cubic AgPdY2 in Fm-3m by r²SCAN => mean atomic volume 22.6 Å³/atom
vacancy-ordered double perovskite K2TiCl6 in Fm-3m by r2SCAN+rVV10 => minimum Ti–Cl interatomic distance 2.34 Å, minimum K–Cl interatomic distance 3.42 Å